DFT results

Calculations on Y8Pt3Te4S (space group R-3m) with r²SCAN+rVV10 yield a volume of the conventional unit cell (hexagonal axes, Z = 3) of 1273 Å³.
Calculations on o-LiBH4 with DFT-PBE yield a unit cell volume of 211.9 Å³ and a number of formula units Z of 4.
Calculations on orthorhombic Pb4Te3S (space group Cmmm, no. 65) with DFT-PBE yield a volume of the unit cell (32 atoms) of 1001 Å³.
With DFT (LDA), we obtain for monoclinic Sr6Te2S3Se (space group C2, no. 5) a volume of the unit cell (24 atoms) of 704.4 Å³.
With DFT-r2SCAN, we obtain for monoclinic Cu2SiSe3 (space group Cc, no. 9) a cell volume (24 atoms) of 496.4 Å³ and a volume per atom of 20.68 Å³.
With DFT-r2SCAN, we obtain for triclinic AsNbO4 (space group P-1, no. 2) a volume of the unit cell (24 atoms) of 331.1 Å³.
Calculations on trigonal copper gold vanadium selenide (Cu2AuVSe4) (space group P31, no. 144) with DFT-r2SCAN yield a cell volume V (24 atoms) of 560.9 Å³ and a volume per atom of 23.37 Å³.
With SCAN+rVV10, we obtain for monoclinic PS2 (space group C2/m, no. 12) a cell volume V (12 atoms) of 232.2 Å³.
Calculations on B2 LaMg (space group Pm-3m, no. 221) with DFT (LDA) yield a conventional cell volume of 57.53 Å³ and a number of atoms in the cell of 2.
Calculations on tetragonal calcium copper silicide (CaCuSi3) (space group I4mm, no. 107) with SevenNet-0 (machine-learned potential) yield a unit cell volume of 167.8 Å³, a number of formula units Z of 2 and a volume per atom of 16.78 Å³.
Calculations on monoclinic hafnium tantalum carbide (HfTa3C4) (space group C2/m, no. 12) with PET-OMat-S (machine-learned potential) yield a unit-cell volume of 184.1 Å³ and a number of formula units Z of 2.
Calculations on orthorhombic SnGe4Si (space group Imm2, no. 44) with DFT-PBEsol yield a unit cell volume (12 atoms) of 290.8 Å³.
With DFT-r2SCAN, we obtain for monoclinic niobium oxide (Nb2O5) (space group P21/c, no. 14) a cell volume (Z = 2) of 174.4 Å³.
Calculations on monoclinic PbSnSeTe (space group P2/m, no. 10) with SOGGA yield a volume of the conventional unit cell of 235.6 Å³, a number of formula units Z of 2 and a volume per atom of 29.45 Å³.
Calculations on monoclinic La4WSi5O18 (space group Pm, no. 6) with DFT-r2SCAN yield a volume of the unit cell of 404.3 Å³, a number of formula units Z of 1 and a volume per atom of 14.44 Å³.
Calculations on Pt (space group Fm-3m) with WC yield a unit-cell volume of 60.72 Å³ and a number of atoms in the cell of 4.
With PET-MAD-S 1.6 (machine-learned potential), we obtain for tetragonal lanthanum yttrium antimonide (LaYSb) (space group P4/nmm, no. 129) a unit cell volume (6 atoms) of 187.0 Å³.
With DFT-HSE06, we obtain for tetragonal copper mercury gallium sulfide (CuHg2GaS4) (space group I-4, no. 82) a cell volume (Z = 2) of 354.7 Å³.
With DFT-r2SCAN, we obtain for monoclinic Li4Ge5O12 (space group C2/c, no. 15) a conventional cell volume (84 atoms) of 808.1 Å³.
With DFT (LDA), we obtain for orthorhombic intermetallic WTi3 (space group Cmmm, no. 65) a cell volume (8 atoms) of 126.3 Å³.
Calculations on triclinic C10H12P2O4 (space group P-1, no. 2) with r²SCAN+D3(BJ)-ATM yield a conventional cell volume (Z = 1) of 295.9 Å³.
Calculations on tetragonal intermetallic Zr5Mn4In (space group P4/mmm, no. 123) with DFT-r2SCAN yield a volume of the conventional unit cell (Z = 1) of 196.9 Å³ and a volume per atom of 19.69 Å³.
Calculations on cubic intermetallic RbAu (space group F-43m, no. 216) with HSE06+D3 yield a unit-cell volume (8 atoms) of 448.6 Å³ and a volume per atom of 56.07 Å³.
With DFT-HSE06, we obtain for Fe5Ni (space group P-1) a volume of the unit cell of 72.64 Å³ and a number of formula units Z of 1.
Calculations on monoclinic yttrium lutetium tantalum oxide (YLuTa2O8) (space group C2, no. 5) with MS0 yield a unit cell volume (Z = 2) of 290.7 Å³ and a volume per atom of 12.11 Å³.
Calculations on La3Te4 (space group I-43d) with DFT-r2SCAN yield a volume of the conventional unit cell of 916.7 Å³, a number of formula units Z of 4 and a volume per atom of 32.74 Å³.
Calculations on monoclinic Be2Zn2Se3S (space group Cm, no. 8) with PET-MAD-S 1.6+D3(BJ) (machine-learned potential) yield a unit cell volume of 298.9 Å³ and a number of formula units Z of 2.
Calculations on triclinic CsGeVF6 (space group P1, no. 1) with r²SCAN+U yield a volume of the unit cell (9 atoms) of 168.8 Å³.
With LDA+U, we obtain for trigonal strontium vanadium palladium oxide (SrV2PdO8) (space group P-3, no. 147) a cell volume V (12 atoms) of 151.1 Å³.
With DFT-r2SCAN, we obtain for triclinic Mg3Al4Si3N10 (space group P1, no. 1) a conventional cell volume of 210.8 Å³, a number of formula units Z of 1 and a volume per atom of 10.54 Å³.
With DFT-r2SCAN, we obtain for L12 TiAl3 (space group Pm-3m, no. 221) a unit cell volume (4 atoms) of 61.90 Å³ and a volume per atom of 15.47 Å³.
Calculations on monoclinic potassium sodium gallium telluride (KNa3Ga4Te8) (space group Cc, no. 9) with r²SCAN+rVV10 yield a unit cell volume of 2036 Å³ and a number of formula units Z of 4.